Calculated properties

| compound | symmetry | functional | result | experiment |
|---|---|---|---|---|
| LaGaGe | P3m1 | r2SCAN meta-GGA | modulus of rigidity (G) 50.0 GPa; Young's modulus 121 GPa; Poisson's ratio σ 0.21; ρ 6.56 g/cm³; bulk modulus 68.7 GPa; universal anisotropy 0.82 | - |
| Y2RhIr3P4 | P-4m2 | r2SCAN meta-GGA | modulus of rigidity (G) 66.4 GPa; Young's modulus 179 GPa; Poisson's ratio σ 0.35; ρ 10.1 g/cm³; bulk modulus 194 GPa; universal anisotropy 0.26 | - |
| Bi2NiTiO6 | P21/c | r2SCAN+U | modulus of rigidity (G) 71.4 GPa; Young's modulus 188 GPa; Poisson's ratio σ 0.32; ρ 8.59 g/cm³; bulk modulus 173 GPa; universal anisotropy 0.14 | - |
| Ir4SiP | P4/mmm | r2SCAN meta-GGA | modulus of rigidity (G) 82.2 GPa; Young's modulus 225 GPa; Poisson's ratio σ 0.37; ρ 15.8 g/cm³; bulk modulus 289 GPa; universal anisotropy 3.7 | - |
| Ta3Ga2C | P4132 | r2SCAN meta-GGA | modulus of rigidity (G) 119 GPa; Young's modulus 303 GPa; Poisson's ratio σ 0.27; ρ 13.3 g/cm³; bulk modulus 220 GPa; universal anisotropy 0.06 | - |
| Ra2HgSn | Pmma | r2SCAN meta-GGA | modulus of rigidity (G) 9 GPa; Young's modulus 23 GPa | - |
| Fe2CoGe | F-43m | r2SCAN meta-GGA | modulus of rigidity (G) 76.4 GPa; Young's modulus 201 GPa; Poisson's ratio σ 0.31; ρ 8.76 g/cm³; bulk modulus 179 GPa; universal anisotropy 3.0 | - |
| Mg4Rh5Ga | P4/mmm | r2SCAN meta-GGA | modulus of rigidity (G) 74.1 GPa; Young's modulus 189 GPa; Poisson's ratio σ 0.28; ρ 7.83 g/cm³; bulk modulus 141 GPa; universal anisotropy 0.12 | - |
| La2CuAl3 | P63/mmc | r2SCAN meta-GGA | modulus of rigidity (G) 38.4 GPa; Young's modulus 98.0 GPa; Poisson's ratio σ 0.27; ρ 5.48 g/cm³; bulk modulus 72.1 GPa; universal anisotropy 0.20 | - |
| Y6P3SeS2 | C2/m | r2SCAN meta-GGA | modulus of rigidity (G) 60.3 GPa; Young's modulus 148 GPa; Poisson's ratio σ 0.23; ρ 4.72 g/cm³; bulk modulus 90.0 GPa; universal anisotropy 0.64 | - |
| Mg2ScHf3N6 | C2/m | r2SCAN meta-GGA | modulus of rigidity (G) 163 GPa; Young's modulus 391 GPa; Poisson's ratio σ 0.20; ρ 8.75 g/cm³; bulk modulus 215 GPa; universal anisotropy 0.14 | - |
| EuTl2 | P63/mmc | r2SCAN meta-GGA | modulus of rigidity (G) 22.3 GPa; Young's modulus 55.9 GPa; Poisson's ratio σ 0.25; ρ 10.3 g/cm³; bulk modulus 36.2 GPa; universal anisotropy 0.46 | - |
| SrYPd2In4 | Amm2 | r2SCAN meta-GGA | modulus of rigidity (G) 30.0 GPa; Young's modulus 79.0 GPa; Poisson's ratio σ 0.32; ρ 7.60 g/cm³; bulk modulus 71.2 GPa; universal anisotropy 0.97 | - |
| NiPd3Al4 | P4/mmm | r2SCAN meta-GGA | modulus of rigidity (G) 63.3 GPa; Young's modulus 169 GPa; Poisson's ratio σ 0.34; ρ 7.42 g/cm³; bulk modulus 173 GPa; universal anisotropy 1.7 | - |
| TbCuOS | P4/nmm | r2SCAN meta-GGA | modulus of rigidity (G) 45 GPa; Young's modulus 117 GPa | - |
| La6Ce3N10 | R-3m | r2SCAN meta-GGA | modulus of rigidity (G) 27 GPa; Young's modulus 77 GPa | - |
| Rb3Hg4F12 | Im-3 | r2SCAN meta-GGA | modulus of rigidity (G) 17.1 GPa; Young's modulus 46.6 GPa; Poisson's ratio σ 0.36; ρ 5.99 g/cm³; bulk modulus 57.6 GPa; universal anisotropy 0.41 | - |
| C16H4N2S2F6 | P-1 | r2SCAN+rVV10 | modulus of rigidity (G) 7.4 GPa; Young's modulus 19.2 GPa; Poisson's ratio σ 0.30; ρ 1.94 g/cm³; bulk modulus 13.8 GPa; universal anisotropy 5.7 | - |
| Y2NiAs2 | P63/mmc | r2SCAN meta-GGA | modulus of rigidity (G) 55 GPa; Young's modulus 139 GPa | - |
| Sc6As2TeSe3 | C2/m | r2SCAN meta-GGA | modulus of rigidity (G) 50.6 GPa; Young's modulus 126 GPa; Poisson's ratio σ 0.24; ρ 5.08 g/cm³; bulk modulus 81.0 GPa; universal anisotropy 0.55 | - |
| Ta3Nb4In | P4/mmm | r2SCAN meta-GGA | modulus of rigidity (G) 52.3 GPa; Young's modulus 143 GPa; Poisson's ratio σ 0.36; ρ 11.6 g/cm³; bulk modulus 176 GPa; universal anisotropy 0.07 | - |
| Zn2Ti3O8 | C2/m | r2SCAN meta-GGA | modulus of rigidity (G) 52.3 GPa; Young's modulus 141 GPa; Poisson's ratio σ 0.35; ρ 4.63 g/cm³; bulk modulus 150 GPa; universal anisotropy 3.4 | ZnTi1.5O4 (alloy, spinel, Fd-3m): density 4.52 g/cm³ (X-ray density) |
| LiMg9Zr10N20 | I-4 | r2SCAN meta-GGA | modulus of rigidity (G) 129 GPa; Young's modulus 316 GPa | - |
| Ti4AlC2Bi | P-6m2 | r2SCAN meta-GGA | modulus of rigidity (G) 89.2 GPa; Young's modulus 219 GPa; Poisson's ratio σ 0.23; ρ 6.30 g/cm³; bulk modulus 134 GPa; universal anisotropy 0.03 | - |
| MgAu2Ga2 | P63/mmc | r2SCAN meta-GGA | modulus of rigidity (G) 8.6 GPa; Young's modulus 24.9 GPa; Poisson's ratio σ 0.45; ρ 9.44 g/cm³; bulk modulus 87.4 GPa; universal anisotropy 2.7 | - |
| chalcopyrite silver aluminum telluride | - | r2SCAN meta-GGA | modulus of rigidity (G) 17 GPa; Young's modulus 47 GPa | - |
| Ca3Zn4In2 | C2/m | r2SCAN meta-GGA | modulus of rigidity (G) 30.4 GPa; Young's modulus 74.8 GPa; Poisson's ratio σ 0.23; ρ 4.91 g/cm³; bulk modulus 42.7 GPa; universal anisotropy 0.92 | - |
| AuAlS2 | Ibam | r2SCAN+rVV10 | modulus of rigidity (G) 18.5 GPa; Young's modulus 46.6 GPa; Poisson's ratio σ 0.26; ρ 5.61 g/cm³; bulk modulus 27.6 GPa; universal anisotropy 1.7 | - |
| SrIn5 | P6/mmm | r2SCAN meta-GGA | modulus of rigidity (G) 13.5 GPa; Young's modulus 36.1 GPa; Poisson's ratio σ 0.34; ρ 6.59 g/cm³; bulk modulus 36.2 GPa; universal anisotropy 0.70 | - |
| ZrTiNi | Pnma | r2SCAN meta-GGA | modulus of rigidity (G) 40.8 GPa; Young's modulus 111 GPa; Poisson's ratio σ 0.36; ρ 6.50 g/cm³; bulk modulus 135 GPa; universal anisotropy 0.80 | - |
| Ti5TaSb2 | P-4m2 | r2SCAN meta-GGA | modulus of rigidity (G) 61.8 GPa; Young's modulus 160 GPa; Poisson's ratio σ 0.30; ρ 7.70 g/cm³; bulk modulus 131 GPa; universal anisotropy 0.63 | - |
| Ag3V4O12 | C2 | r2SCAN meta-GGA | modulus of rigidity (G) 15 GPa; Young's modulus 42 GPa | - |